TiTaW2 (F-43m); PBEsol; volume of the unit cell: 256.8 Å³; number of atoms in the cell: 16; volume per atom: 16.05 Å³
cubic InRu2Ta (No. 225); r²SCAN; cell volume V: 254.6 Å³; number of atoms in the cell: 16
orthorhombic MoTi3N2 (No. 44); r²SCAN; volume of the conventional unit cell: 149.7 Å³; number of atoms in the cell: 12
Er4Gd2Zn2Si7 (C2/m); PBE+U; unit cell volume (30 atoms): 601.8 Å³; volume per atom: 20.06 Å³